Calculated properties

Compound & Space group & Case & Method & Remark & Result \\
\hline
amorphous Al75Sc25 oxide & - & - & r²SCAN+rVV10 & a learned potential made the glass & density 3.35 g/cm³ \\
Sn4GaTlK2 & Cc & temperature: 300 & derived from AMSET without the carriers' screening of phonons (r²SCAN's bands fitted to HSE06's, with spin-orbit coupling), and from the phonons' Boltzmann equation (r²SCAN) & - & peak figure of merit with holes at 600 K for the lattice scaled from 300 K 2.16 \\